Computed values

CaZnOS in P63mc was studied in r²SCAN, where its atomic volume equals 17.3 Å³/atom.
MoO6PaPb2 in No. 12 was studied in r2SCAN+U, where its atomic volume equals 15.0 Å³/atom.